We ran r²SCAN on HfTi2NbC4 (hafnium titanium niobium carbide) (space group P2/m) and found that its energy above hull is 27 meV/atom, its cohesive energy is 7.50 eV/atom, its states at Fermi level is 0.21 per eV per atom, its unenhanced Sommerfeld coefficient is 4.00 mJ/(mol K²), its density is 7.83 g/cm³ and its formation energy with spin-orbit coupling is -0.922 eV/atom. We ran r²SCAN on BaCa2 (space group Fd-3m) and found that its energy above hull is 15 meV/atom, its cohesive energy is 2.06 eV/atom, its states at Fermi level is 0.95 per eV per atom, its unenhanced Sommerfeld coefficient is 6.72 mJ/(mol K²) and its density is 2.26 g/cm³. We ran r²SCAN on intermetallic Mn2FeGa (space group P4/mmm) and found that its energy above hull is 35 meV/atom, its cohesive energy is 3.61 eV/atom, its states at Fermi level is 0.58 per eV per atom, its unenhanced Sommerfeld coefficient is 5.48 mJ/(mol K²) and its density is 7.35 g/cm³. We ran r²SCAN on Ag4Au7Ga (space group P-1) and found that its energy above hull is 73 meV/atom, its cohesive energy is 3.21 eV/atom, its states at Fermi level is 0.24 per eV per atom, its unenhanced Sommerfeld coefficient is 7.0 mJ/(mol K²), its density is 14.07 g/cm³ and its formation energy with spin-orbit coupling is -0.025 eV/atom. We ran r²SCAN on Hf4Zr3 (space group P63/m) and found that its energy above hull is 27 meV/atom, its cohesive energy is 6.07 eV/atom, its states at Fermi level is 0.71 per eV per atom, its unenhanced Sommerfeld coefficient is 11.69 mJ/(mol K²), its density is 10.25 g/cm³ and its formation energy with spin-orbit coupling is 0.006 eV/atom. We ran r²SCAN on intermetallic La3RhSn2 (space group Pnma) and found that its energy above hull is 0.0 meV/atom, its cohesive energy is 4.88 eV/atom, its states at Fermi level is 0.14 per eV per atom, its unenhanced Sommerfeld coefficient is 1.98 mJ/(mol K²), its density is 6.97 g/cm³ and its formation energy with spin-orbit coupling is -0.927 eV/atom. When CuAl2-type Ta2Ni is calculated with r²SCAN, the energy above hull is 0.0 meV/atom, the cohesive energy is 7.11 eV/atom, the states at Fermi level is 0.85 per eV per atom, the unenhanced Sommerfeld coefficient is 6.00 mJ/(mol K²), the density is 15.06 g/cm³ and the formation energy with spin-orbit coupling is -0.263 eV/atom. When MnAl2 (space group I41/amd) is calculated with r²SCAN, the energy above hull is 18 meV/atom, the cohesive energy is 3.72 eV/atom, the states at Fermi level is 0.42 per eV per atom, the unenhanced Sommerfeld coefficient is 2.94 mJ/(mol K²) and the density is 4.27 g/cm³. When BaCaZn (space group I4mm) is calculated with r²SCAN, the energy above hull is 31 meV/atom, the cohesive energy is 2.00 eV/atom, the states at Fermi level is 0.70 per eV per atom, the unenhanced Sommerfeld coefficient is 4.92 mJ/(mol K²) and the density is 3.68 g/cm³. When ScTiIr (space group Pnma) is calculated with r²SCAN, the energy above hull is 0.0 meV/atom, the cohesive energy is 6.13 eV/atom, the states at Fermi level is 0.92 per eV per atom, the unenhanced Sommerfeld coefficient is 6.54 mJ/(mol K²), the density is 8.69 g/cm³ and the formation energy with spin-orbit coupling is -0.858 eV/atom. When intermetallic TiMn4Pd15 (space group P4/mmm) is calculated with r²SCAN, the energy above hull is 3 meV/atom, the cohesive energy is 4.38 eV/atom, the states at Fermi level is 0.68 per eV per atom, the unenhanced Sommerfeld coefficient is 32.2 mJ/(mol K²) and the density is 10.43 g/cm³. We ran r²SCAN on Zr3FeGe2 (zirconium iron germanide) (space group Pnma) and found that its energy above hull is 104 meV/atom, its cohesive energy is 5.56 eV/atom, its states at Fermi level is 0.45 per eV per atom, its unenhanced Sommerfeld coefficient is 6.42 mJ/(mol K²) and its density is 7.07 g/cm³. When HgPuI2 (mercury plutonium iodide) (space group R3m) is calculated with r2SCAN+rVV10, the energy above hull is 136 meV/atom, the cohesive energy is 2.78 eV/atom, the states at Fermi level is 0.35 per eV per atom, the unenhanced Sommerfeld coefficient is 3.28 mJ/(mol K²), the density is 7.73 g/cm³ and the formation energy with spin-orbit coupling is -0.874 eV/atom. We ran r²SCAN on Li2PuZr2Se6 (lithium plutonium zirconium selenide) (space group C2/m) and found that its energy above hull is 37 meV/atom, its cohesive energy is 4.61 eV/atom, its states at Fermi level is 0.35 per eV per atom, its unenhanced Sommerfeld coefficient is 9.1 mJ/(mol K²), its density is 5.80 g/cm³ and its formation energy with spin-orbit coupling is -1.611 eV/atom. When La2SbTe (space group Pmmn) is calculated with r2SCAN+rVV10, the energy above hull is 0.0 meV/atom, the cohesive energy is 5.16 eV/atom, the states at Fermi level is 0.45 per eV per atom, the unenhanced Sommerfeld coefficient is 4.20 mJ/(mol K²), the density is 6.38 g/cm³ and the formation energy with spin-orbit coupling is -1.720 eV/atom. When Y2ZrPt9 (space group P4/mmm) is calculated with r²SCAN, the energy above hull is 0.0 meV/atom, the cohesive energy is 6.51 eV/atom, the states at Fermi level is 0.52 per eV per atom, the unenhanced Sommerfeld coefficient is 14.6 mJ/(mol K²), the density is 16.6 g/cm³ and the formation energy with spin-orbit coupling is -1.047 eV/atom.